T′-phase neodymium copper oxide by HSE06 => high-frequency dielectric constant 4.72, refractive index n 2.17, n_max − n_min 0.268, sub-bandgap reflectance 0.136, clamped-ion polarisability 12.6 Å³ per formula unit
monoclinic AgRuO5P [C2/m, no. 12] by r2SCAN+rVV10 => highest magnetic moment on any atom 0.44 Bohr magnetons, magnetisation μ_0M 0.00 T, energetic preference for ferromagnetism over the lowest-lying alternative ordering -29 meV per magnetic atom
Ta6PtGa [Pm-3] by r2SCAN => orbital-resolved DOS at E_F for Ta 5d (eV⁻¹ per Ta atom) 1.28, orbital-resolved DOS at E_F for Pt 5d (eV⁻¹ per Pt atom) 0.49, orbital-resolved DOS at E_F for Ga 4s (eV⁻¹ per Ga atom) 0.049, orbital-resolved DOS at E_F for Ga 4p (eV⁻¹ per Ga atom) 0.23
orthorhombic TiLi3NaTeSe3 [Pnma, no. 62], (210) facet by r2SCAN+rVV10 => surface energy γ 0.4 J m⁻²
anti-Ruddlesden-Popper Sr4Sb2O by PBEsol+SOC => m_e* 0.19 m₀
orthorhombic Al3PtRhRu [Amm2, no. 38] by PBEsol => softest optical mode frequency at q = 0 (negative if unstable) 110.9 cm-1
orthorhombic Cd3MgO4 [Cmmm, no. 65] by r2SCAN => electron effective mass m_e* along the a direction 0.20 m₀, electron effective mass along b 0.20 m₀, effective electron mass in the c direction 0.20 m₀
triclinic In2NiTe4 [P1, no. 1] by r2SCAN+rVV10 => magnitude of the Ni spin magnetic moment with spin-orbit coupling 1.17 Bohr magnetons
BaCa2MgSi2O8 [P-3], interstitial H by r2SCAN with HSE06 band edges => transition level ε(+/-) measured from the VBM 4.54 eV, transition level ε(+/-) measured down from the CBM 2.40 eV
tetragonal Sc2PN [P4/mmm, no. 123] by rVV10 => softest optical mode frequency at q = 0 (negative if unstable) -182.7 cm-1
Y2Ru3Ge5 [Ibam] by r2SCAN => maximum zone-center phonon frequency without the nonanalytic correction 301 cm-1, minimum optical vibrational frequency -57 cm-1
monoclinic BiCsGeS4 [P21/c, no. 14], (010) facet, top layer a half-occupied layer of S, then a half-occupied layer of S, S, Bi, Ge, Cs2S2, Ge, Bi, S and 2 S by r2SCAN+rVV10 => surface energy γ 0.3 J m⁻²